Calculated properties

NiCuSn4 (P4/mmm) / PBEsol / unit-cell volume 124.6 Å³ / number of atoms in the cell 6
Na2Mg2BiAs (P4mm) / r2SCAN+rVV10 / unit-cell volume 153.0 Å³ / number of atoms in the cell 6 / volume per atom 25.50 Å³
Hf2ZrO6 (P-3m1) / PBE / cell volume V 98.77 Å³ / number of atoms in the cell 9 / volume per atom 10.97 Å³
beta-lead dioxide (P4_2/mnm) / optB88-vdW / unit cell volume (6 atoms) 91.74 Å³
Sr3Zn2Ga3 (Cmcm) / r2SCAN / cell volume (32 atoms) 811.8 Å³
NbRhSb (Pnma) / r2SCAN / unit cell volume 213.5 Å³ / number of atoms in the cell 12
MoP2 (P-6m2) / HSE12s / conventional cell volume 47.78 Å³ / number of atoms in the cell 3
Rb2AgCaI5 (Cmc2_1) / r2SCAN+rVV10 / unit cell volume 1432 Å³ / number of atoms in the cell 36